{"formula": "MoS2(0001) (P63/mmc)/CaHBr(001) (P4/nmm) junction", "xc": "r2SCAN+rVV10 with HSE06 band edges", "valence-band edge of MoS2 above that of CaHBr [eV]": 1.72, "conduction-band edge of MoS2 above that of CaHBr [eV]": -1.98}
{"formula": "KBr(100) (Fm-3m)/SrBi2O4(100) (C2/m) junction", "xc": "r2SCAN+rVV10 with HSE06 band edges", "valence-band edge of KBr above that of SrBi2O4 [eV]": -1.18, "conduction-band edge of KBr above that of SrBi2O4 [eV]": 0.802}
{"formula": "Cmcm Ta3N5(110) on R-3c Cr2O3(01-12)", "xc": "r2SCAN+rVV10 with HSE06 band edges", "valence-band edge of Ta3N5 above that of Cr2O3 [eV]": 1.05, "conduction-band edge of Ta3N5 above that of Cr2O3 [eV]": -1.26}
{"formula": "Fm-3m CaS(100) on Fm-3m Rb2SnCl6(110)", "xc": "r2SCAN+rVV10 with HSE06 band edges", "valence-band edge of CaS above that of Rb2SnCl6 [eV]": 2.98, "conduction-band edge of CaS above that of Rb2SnCl6 [eV]": 2.60}
{"formula": "I-4 ZnIn2Se4(001) on Fd-3m Si(100), fit 3", "xc": "r2SCAN+rVV10 with HSE06 band edges", "valence-band edge of ZnIn2Se4 above that of Si [eV]": -0.798, "conduction-band edge of ZnIn2Se4 above that of Si [eV]": -0.0979}
{"formula": "P42/mnm MnF2(100) on C2/c BiVO4(11-1), fit 2", "xc": "r2SCAN+rVV10 with HSE06 band edges", "valence-band edge of MnF2 above that of BiVO4 [eV]": 0.757, "conduction-band edge of MnF2 above that of BiVO4 [eV]": 2.44}
{"formula": "BaCO3(001) (Pnma)/ZnO(10-10) (P63mc) junction", "xc": "r2SCAN+rVV10 with HSE06 band edges", "valence-band edge of BaCO3 above that of ZnO [eV]": -1.70, "conduction-band edge of BaCO3 above that of ZnO [eV]": 2.04}
{"formula": "Mg2Sn(110) (Fm-3m)/CuGaS2(110) (I-42d) junction, fit 3", "xc": "r2SCAN+rVV10 with HSE06 band edges", "valence-band edge of Mg2Sn above that of CuGaS2 [eV]": 1.26, "conduction-band edge of Mg2Sn above that of CuGaS2 [eV]": -0.887}